DFT results

| formula | space group | case | theory | remark | r2SCAN activation energy for dissociation of adsorbed H2O [eV] | r²SCAN barrier height E_b for dissociative chemisorption of gaseous H2O [eV] | H2O dissociation TS energy (r2SCAN) [eV] |
|---|---|---|---|---|---|---|---|
| FeCo5Al4 | P4/mmm | (110) surface | DFT-r2SCAN | on (110), O next to Al, H to Co | 0.69 | 0.25 | 0.25 |